DFT results

According to DFT (r2SCAN), Tl2Ge2O7 in #12 has a density of 7.27 g/cm³, an energy above competing phases of 27 meV/atom and a cohesive energy of 4.22 eV/atom.